| Crystal | Symmetry | Case | Functional | Remark | Result | experimental value |
|---|---|---|---|---|---|---|
| cubic Zr<sub>6</sub>Cu<sub>7</sub>Zn<sub>16</sub> | Fm-3m | single Cu ↔ Zn site swap, charge: 0 | r2SCAN meta-GGA | - | close anti-site pair energy 0.11 eV | - |
| monoclinic SnTeSe<sub>4</sub> | C2/m | - | HSE06 hybrid DFT | - | calculated energy band gap of an isolated layer 0.87 eV | - |
| cubic MgAgP | F-43m | - | HSE06 hybrid DFT | - | calculated energy gap 0.7 eV | - |
| Fm-3m NiSi2(110) on Fm-3m PbSe(110) | - | - | r2SCAN+rVV10 | this method failed a lab check: work of separation | work per unit area to separate the interface into two free surfaces 0.80 J/m^2 | - |
| trigonal Np<sub>2</sub>AsN<sub>2</sub> | P-3m1 | - | r2SCAN meta-GGA | - | Np 6d partial density of states at the Fermi level per eV per Np atom 0.13; Np 5f partial density of states at the Fermi level per eV per Np atom 1.15; As 4s partial density of states at the Fermi level per eV per As atom 0.014; As 4p partial density of states at the Fermi level per eV per As atom 0.19; N 2p partial density of states at the Fermi level per eV per N atom 0.057 | - |
| tetragonal VRhPtZn | P4mm | - | r2SCAN meta-GGA | - | reflectance dip wavelength 390 nm; reflectance R(λ<sub>dip</sub>) 55 % | - |
| monoclinic Rb<sub>2</sub>SrThS<sub>4</sub> | P2/m | - | r2SCAN+rVV10 | - | m<sub>e</sub>* 0.79 m_0 | - |
| CuZnSe2 | R3m | - | r2SCAN meta-GGA | - | V<sub>zz</sub> at the Cu nucleus -2.67 ×10²¹ V/m²; η of the EFG at Cu 0.00; magnitude of e²qQ/h at the Cu site 14.2 MHz; position of the highest-frequency peak in the copper NQR spectrum 7.10 MHz; V<sub>zz</sub> at the Zn nucleus 0.59 ×10²¹ V/m²; η of the EFG at Zn 0.00 | - |
| monoclinic KFePdO<sub>4</sub> | P2/m | - | HSE06 hybrid DFT | - | largest unsigned sphere-projected magnetic moment among iron sites 4.07 μB; largest unsigned sphere-projected magnetic moment among oxygen sites 0.22 μB | - |
| trigonal Na<sub>2</sub>BaCoV<sub>2</sub>O<sub>8</sub> | P-3 | - | r2SCAN+U | - | phonon free energy at 50 K 63 meV per atom; phonon free energy at 100 K 61 meV per atom; phonon free energy at 200 K 49 meV per atom; phonon free energy at 298 K 29 meV per atom; phonon free energy at 600 K -70 meV per atom; phonon free energy at 1000 K -255 meV per atom | - |
| Mg(0001) on Sr-ended SrHfO3(101) (orthorhombic perovskite structure) | - | - | r2SCAN+rVV10 with HSE06 band edges | - | Schottky barrier height for electrons 1.69 eV | - |
| tetragonal SrCaTiO<sub>4</sub> | I4mm | - | r2SCAN shifted to the HSE06 gap | - | long-wavelength refractive index 2.06; high-frequency dielectric constant 4.24; refractive index at a wavelength of 589 nm 2.12; long-wavelength birefringence 0.036; optical birefringence at 589 nm 0.038; Abbe number V<sub>d</sub> 24 | - |
| K2PdS8O26 | P-1 | (010) surface, ending in O over O and O | r2SCAN meta-GGA | - | γ<sub>surf</sub> 0.1 J/m^2 | - |
| monoclinic LiP | P2<sub>1</sub>/c | - | r2SCAN meta-GGA | - | E<sub>hull</sub> 0.0 meV per atom; cohesive energy (E<sub>coh</sub>) 3.09 eV/atom; density ρ 2.01 g/cm³ | density = 2.022 g/cm³ (LiAs type, single crystal, X-ray density, X-ray diffraction) |
| monoclinic LiBeN | P2<sub>1</sub>/c | - | r2SCAN meta-GGA | - | E<sub>hull</sub> 0.0 meV per atom; cohesive energy (E<sub>coh</sub>) 4.39 eV/atom; density ρ 1.97 g/cm³ | - |
| β-Ga<sub>2</sub>Se<sub>3</sub> | Cc | - | r2SCAN meta-GGA | signs depend on the cell's orientation | piezo coefficient d31 0.2 pC/N; piezo coefficient d32 1.5 pC/N; piezo coefficient d33 -1.4 pC/N; piezo coefficient d35 0.5 pC/N | - |